Simulation summary

With r²SCAN, we obtain for Rh₂Ir [Immm] an average atomic basin volume of rhodium from Bader analysis of 13.3 Å³ and an average atomic basin volume of iridium from Bader analysis of 15.0 Å³.
Calculations on Gd7CoI12 [P1] with r2SCAN+rVV10 yield an average atomic basin volume of gadolinium from Bader analysis of 19.9 Å³, an average atomic basin volume of cobalt from Bader analysis of 30.2 Å³ and an average atomic basin volume of iodine from Bader analysis of 46.6 Å³.
With r²SCAN, we obtain for pyrochlore Y2Hf2O7 [Fd-3m] an average atomic basin volume of yttrium from Bader analysis of 12.7 Å³, an average atomic basin volume of hafnium from Bader analysis of 9.9 Å³ and an average atomic basin volume of oxygen from Bader analysis of 14.0 Å³.
Calculations on ZrMnGe [Pnma] with r²SCAN yield an average atomic basin volume of zirconium from Bader analysis of 15.3 Å³, an average atomic basin volume of manganese from Bader analysis of 14.4 Å³ and an average atomic basin volume of germanium from Bader analysis of 21.5 Å³.
With r2SCAN+rVV10, we obtain for Nb₂NiS₅ [Cmcm] an average atomic basin volume of nickel from Bader analysis of 11.2 Å³, an average atomic basin volume of niobium from Bader analysis of 11.8 Å³ and an average atomic basin volume of sulfur from Bader analysis of 24.5 Å³.
Calculations on CsInMo2O8 [P-3m1] with r²SCAN yield an average atomic basin volume of cesium from Bader analysis of 36.0 Å³, an average atomic basin volume of indium from Bader analysis of 11.4 Å³, an average atomic basin volume of molybdenum from Bader analysis of 11.6 Å³ and an average atomic basin volume of oxygen from Bader analysis of 19.0 Å³.
Calculations on Mn₃Fe₂ [R3̄m] with r²SCAN yield an average atomic basin volume of manganese from Bader analysis of 13.3 Å³ and an average atomic basin volume of iron from Bader analysis of 13.8 Å³.
With r²SCAN, we obtain for LaRhP [P2₁3] an average atomic basin volume of lanthanum from Bader analysis of 22.0 Å³, an average atomic basin volume of rhodium from Bader analysis of 21.6 Å³ and an average atomic basin volume of phosphorus from Bader analysis of 19.0 Å³.
With r2SCAN+U, we obtain for Cu₆MgOF₁₁ [P1] an average atomic basin volume of copper from Bader analysis of 10.1 Å³, an average atomic basin volume of magnesium from Bader analysis of 4.5 Å³, an average atomic basin volume of oxygen from Bader analysis of 11.3 Å³ and an average atomic basin volume of fluorine from Bader analysis of 13.6 Å³.
Calculations on Y2RuPt [P4/mmm] with r²SCAN yield an average atomic basin volume of yttrium from Bader analysis of 14.3 Å³, an average atomic basin volume of ruthenium from Bader analysis of 25.2 Å³ and an average atomic basin volume of platinum from Bader analysis of 27.3 Å³.
Calculations on LaNiAl₃ [Pnma] with r²SCAN yield an average atomic basin volume of lanthanum from Bader analysis of 23.2 Å³, an average atomic basin volume of nickel from Bader analysis of 26.7 Å³ and an average atomic basin volume of aluminum from Bader analysis of 14.6 Å³.
Calculations on Sr7Ca2Al3O12F3 [P1] with r²SCAN yield an average atomic basin volume of strontium from Bader analysis of 15.7 Å³, an average atomic basin volume of calcium from Bader analysis of 11.6 Å³, an average atomic basin volume of aluminum from Bader analysis of 3.5 Å³, an average atomic basin volume of oxygen from Bader analysis of 15.6 Å³ and an average atomic basin volume of fluorine from Bader analysis of 12.6 Å³.